{"formula": "Cl₂F₄FeV", "sg": "P4₂nm, #102", "xc": "r2SCAN+U", "volume of the conventional unit cell (16 atoms) [Å³]": 241.0}